DFT results

IrCo4Al5 (P4/mmm), (110) surface, 6.1 Å film by DFT-PBEsol => N(E) within ~0.2 eV of EF 0.802 states/eV per atom
Cr3Co (Pm-3n, cubic), -1.6% uniaxial deformation along [001] by DFT (r2SCAN) => N(E) within ~0.2 eV of EF 0.830 states/eV per atom, spin polarization P close to the Fermi level 5.06 %, max. atomic spin moment ms 1.453 μB
V5Pt (Cmmm) by MVS => N(E) within ~0.2 eV of EF 0.639 states/eV per atom
Ti2WCu (Fm-3m, cubic) by r²SCAN+rVV10 => N(E) within ~0.2 eV of EF 0.733 states/eV per atom, Fermi-surface average of vF 3.808 10⁵ m/s
Ti4MnAu3 (P4/mmm, tetragonal), in the unit cell of Ti4MnCu3 by DFT (r2SCAN) => N(E) within ~0.2 eV of EF 0.799 states/eV per atom, spin polarization P close to the Fermi level 16.59 %, max. atomic spin moment ms 0.901 μB
LaSiAl (P63/mmc) by rVV10 (remark: doubtful) => N(E) within ~0.2 eV of EF 0.320 states/eV per atom
WCoPt6 (Fmmm, orthorhombic), in the unit cell of WCoNi6 by DFT-PBEsol => N(E) within ~0.2 eV of EF 0.764 states/eV per atom
TiPdAuIn (F-43m, cubic) by r²SCAN+D3(BJ)-ATM+SOC => N(E) within ~0.2 eV of EF 0.563 states/eV per atom, Fermi-surface average of vF 4.333 10⁵ m/s
TaAu5 (C2/m) by DFT-PBEsol => N(E) within ~0.2 eV of EF 0.463 states/eV per atom, Hill-averaged shear modulus GH 37.80 GPa, isotropic Young's modulus in the Voigt–Reuss–Hill (VRH) scheme 105.9 GPa, VRH Poisson's ratio 0.401, polycrystalline longitudinal elastic wave velocity vl 3.479 km s⁻¹, transverse wave speed cT in a polycrystalline solid 1.416 km s⁻¹
RuPt (Pmmn, orthorhombic) by DFT-PBEsol => N(E) within ~0.2 eV of EF 0.975 states/eV per atom, Fermi-surface average of vF 4.468 10⁵ m/s, Drude plasma energy ħω_p averaged over directions 6.980 eV, ρ0λ averaged over transport directions 6.069 10⁻¹⁶ Ω m²
CrIr3 (Pm-3m, cubic), -0.75% uniaxial deformation along [111] by hybrid DFT (HSE06) => N(E) within ~0.2 eV of EF 0.533 states/eV per atom, spin polarization P close to the Fermi level 39.67 %, max. atomic spin moment ms 2.983 μB
YIn2S3 (P-3m1) by DFT-PBEsol => N(E) within ~0.2 eV of EF 0.377 states/eV per atom, Hill-averaged shear modulus GH 22.61 GPa, isotropic Young's modulus in the Voigt–Reuss–Hill (VRH) scheme 58.87 GPa, elastic stiffness constant C11 78.57 GPa, elastic stiffness constant C12 26.42 GPa, elastic stiffness constant C13 37.10 GPa